Calculated properties

We ran r2SCAN on Ta$_3$FeRu$_2$ in Cmmm and found that its energy above hull is 20 meV/atom, its cohesive energy is 7.16 eV/atom, its states at Fermi level is 0.47 per eV per atom, its unenhanced Sommerfeld coefficient is 6.72 mJ/(mol K²), its density is 14.43 g/cm³ and its formation energy with spin-orbit coupling is -0.313 eV/atom.
When Co$_2$Ni in C2/m is calculated with r2SCAN, the energy above hull is 34 meV/atom, the cohesive energy is 4.69 eV/atom, the states at Fermi level is 0.84 per eV per atom, the unenhanced Sommerfeld coefficient is 5.94 mJ/(mol K²) and the density is 9.22 g/cm³.
When Pd$_2$MnSn in P4/mmm is calculated with r2SCAN, the energy above hull is 49 meV/atom, the cohesive energy is 4.15 eV/atom, the states at Fermi level is 0.39 per eV per atom, the unenhanced Sommerfeld coefficient is 3.68 mJ/(mol K²), the density is 9.72 g/cm³ and the formation energy with spin-orbit coupling is -0.474 eV/atom.
We ran r2SCAN on Sr$_3$Pd$_2$Pt$_2$Ga$_4$ in P-3m1 and found that its energy above hull is 118 meV/atom, its cohesive energy is 4.03 eV/atom, its states at Fermi level is 0.51 per eV per atom, its unenhanced Sommerfeld coefficient is 13.2 mJ/(mol K²), its density is 7.36 g/cm³ and its formation energy with spin-orbit coupling is -0.718 eV/atom.
We ran r2SCAN+rVV10 on CuAsO$_3$ in Pmma and found that its energy above hull is 122 meV/atom, its cohesive energy is 4.16 eV/atom, its states at Fermi level is 0.06 per eV per atom, its unenhanced Sommerfeld coefficient is 0.70 mJ/(mol K²) and its density is 5.05 g/cm³.
When VW$_4$Cr in P4/mmm is calculated with r2SCAN, the energy above hull is 82 meV/atom, the cohesive energy is 6.66 eV/atom, the states at Fermi level is 0.41 per eV per atom, the unenhanced Sommerfeld coefficient is 5.82 mJ/(mol K²), the density is 15.78 g/cm³ and the formation energy with spin-orbit coupling is 0.026 eV/atom.
When Pt$_6$B in C2/c is calculated with r2SCAN, the energy above hull is 40 meV/atom, the cohesive energy is 5.85 eV/atom, the states at Fermi level is 0.96 per eV per atom, the unenhanced Sommerfeld coefficient is 15.89 mJ/(mol K²), the density is 19.5 g/cm³ and the formation energy with spin-orbit coupling is -0.080 eV/atom.
When Pt$_{15}$CuZn$_4$ in P4/mmm is calculated with r2SCAN, the energy above hull is 0.0 meV/atom, the cohesive energy is 5.07 eV/atom, the states at Fermi level is 0.82 per eV per atom, the unenhanced Sommerfeld coefficient is 38.6 mJ/(mol K²), the density is 18.36 g/cm³ and the formation energy with spin-orbit coupling is -0.296 eV/atom.
When Sr$_2$Ag$_3$GaGe$_4$ in P-4m2 is calculated with r2SCAN, the energy above hull is 63 meV/atom, the cohesive energy is 3.37 eV/atom, the states at Fermi level is 0.30 per eV per atom, the unenhanced Sommerfeld coefficient is 7.1 mJ/(mol K²) and the density is 6.62 g/cm³.
We ran r2SCAN on La$_3$Y$_{13}$ in Amm2 and found that its energy above hull is 27 meV/atom, its cohesive energy is 4.06 eV/atom, its states at Fermi level is 1.04 per eV per atom, its unenhanced Sommerfeld coefficient is 39.2 mJ/(mol K²) and its density is 4.72 g/cm³.
We ran r2SCAN on TiMnAu$_6$ in C2/m and found that its energy above hull is 42 meV/atom, its cohesive energy is 3.82 eV/atom, its states at Fermi level is 0.43 per eV per atom, its unenhanced Sommerfeld coefficient is 8.08 mJ/(mol K²), its density is 15.72 g/cm³ and its formation energy with spin-orbit coupling is -0.288 eV/atom.
We ran r2SCAN+U on CrOsO4 in Cmmm and found that its energy above hull is 27 meV/atom, its states at Fermi level is 0.36 per eV per atom, its unenhanced Sommerfeld coefficient is 5.04 mJ/(mol K²), its density is 8.22 g/cm³ and its formation energy with spin-orbit coupling is -1.713 eV/atom.
When Ba$_5$Ge$_2$Si in I4/mcm is calculated with r2SCAN, the energy above hull is 50 meV/atom, the cohesive energy is 3.39 eV/atom, the states at Fermi level is 0.35 per eV per atom, the unenhanced Sommerfeld coefficient is 6.56 mJ/(mol K²) and the density is 4.70 g/cm³.
We ran r2SCAN on LaYNiCu in Amm2 and found that its energy above hull is 24 meV/atom, its cohesive energy is 4.39 eV/atom, its states at Fermi level is 0.88 per eV per atom, its unenhanced Sommerfeld coefficient is 8.32 mJ/(mol K²) and its density is 6.50 g/cm³.
When Ca$_8$Mn$_3$N$_8$ in C2/m is calculated with r2SCAN, the energy above hull is 39 meV/atom, the cohesive energy is 4.39 eV/atom, the states at Fermi level is 0.26 per eV per atom, the unenhanced Sommerfeld coefficient is 11.4 mJ/(mol K²) and the density is 3.25 g/cm³.
We ran r2SCAN+rVV10 on Ba$_6$IrO$_2$ in C2/c and found that its energy above hull is 83 meV/atom, its cohesive energy is 4.24 eV/atom, its states at Fermi level is 0.46 per eV per atom, its unenhanced Sommerfeld coefficient is 9.72 mJ/(mol K²), its density is 4.54 g/cm³ and its formation energy with spin-orbit coupling is -1.262 eV/atom.
When Ca$_6$NiAg$_2$ in P2$_1$/c is calculated with r2SCAN, the energy above hull is 47 meV/atom, the cohesive energy is 2.68 eV/atom, the states at Fermi level is 0.54 per eV per atom, the unenhanced Sommerfeld coefficient is 11.52 mJ/(mol K²) and the density is 3.07 g/cm³.
When Sr3Pd2Zn2P4 in P-3m1 is calculated with r2SCAN, the energy above hull is 1 meV/atom, the cohesive energy is 3.72 eV/atom, the states at Fermi level is 0.22 per eV per atom, the unenhanced Sommerfeld coefficient is 5.6 mJ/(mol K²) and the density is 5.16 g/cm³.
We ran r2SCAN on Ag6GaAl5 in C2/m and found that its energy above hull is 41 meV/atom, its cohesive energy is 3.17 eV/atom, its states at Fermi level is 0.29 per eV per atom, its unenhanced Sommerfeld coefficient is 8.2 mJ/(mol K²) and its density is 7.14 g/cm³.
When Ni$_2$PtSi in Fmmm is calculated with r2SCAN, the energy above hull is 51 meV/atom, the cohesive energy is 5.37 eV/atom, the states at Fermi level is 0.30 per eV per atom, the unenhanced Sommerfeld coefficient is 2.80 mJ/(mol K²), the density is 11.88 g/cm³ and the formation energy with spin-orbit coupling is -0.452 eV/atom.
When Cu$_6$MnWSe$_8$ in P-4m2 is calculated with r2SCAN, the energy above hull is 10 meV/atom, the cohesive energy is 3.80 eV/atom, the states at Fermi level is 0.23 per eV per atom, the unenhanced Sommerfeld coefficient is 8.6 mJ/(mol K²), the density is 5.96 g/cm³ and the formation energy with spin-orbit coupling is -0.367 eV/atom.
When Y$_3$NiZn$_3$Ge$_2$ in P-62m is calculated with r2SCAN, the energy above hull is 0.0 meV/atom, the cohesive energy is 3.95 eV/atom, the states at Fermi level is 0.36 per eV per atom, the unenhanced Sommerfeld coefficient is 7.74 mJ/(mol K²) and the density is 6.51 g/cm³.
We ran r2SCAN on BaAuSi in P-6m2 and found that its energy above hull is 48 meV/atom, its cohesive energy is 4.04 eV/atom, its states at Fermi level is 0.64 per eV per atom, its unenhanced Sommerfeld coefficient is 4.53 mJ/(mol K²), its density is 7.37 g/cm³ and its formation energy with spin-orbit coupling is -0.684 eV/atom.
When La8P3NTe4 in R-3m is calculated with r2SCAN+rVV10, the energy above hull is 62 meV/atom, the cohesive energy is 5.52 eV/atom, the states at Fermi level is 0.40 per eV per atom, the unenhanced Sommerfeld coefficient is 14.9 mJ/(mol K²), the density is 6.15 g/cm³ and the formation energy with spin-orbit coupling is -1.810 eV/atom.